Calculated properties

Pb3MgI8 [No. 166] / optB86b-vdW / enthalpy of formation: -0.73 eV per atom
LiCa [No. 221] / PBE / enthalpy of formation: 0.01 eV per atom
MgAgAs [F-43m] / HSEsol / enthalpy of formation: -0.41 eV per atom
KSnH3 [No. 8] / r2SCAN+rVV10 / enthalpy of formation: -0.10 eV per atom
OsBi2 [No. 58] / HSE06 / enthalpy of formation: 0.31 eV per atom
Hg2SnSe4 [No. 111] / HSE06 / enthalpy of formation: -0.34 eV per atom
In2AlSbAs2 [No. 119] / PET-OMAD-S (machine-learned potential) / enthalpy of formation: -0.20 eV per atom
Zr3Te2S4 [No. 156] / r2SCAN+rVV10 / enthalpy of formation: -1.54 eV per atom
Ta4PTe4 [Pmmn] / r2SCAN+rVV10 / enthalpy of formation: -0.13 eV per atom
CdI [No. 164] / r2SCAN+rVV10 / enthalpy of formation: -0.48 eV per atom
LuIrP [Pnma] / r²SCAN / enthalpy of formation: -1.24 eV per atom
Ca2Pt2Sn [No. 15] / r²SCAN / enthalpy of formation: -1.03 eV per atom
CsCo2S2 [No. 139] / PBE / enthalpy of formation: -0.61 eV per atom
MgInPO4 [Pna21] / r²SCAN / enthalpy of formation: -2.33 eV per atom
NiBi2 [No. 225] / r2SCAN+rVV10 / enthalpy of formation: 0.09 eV per atom
Ni3Si7P10 [No. 25] / r²SCAN / enthalpy of formation: -0.28 eV per atom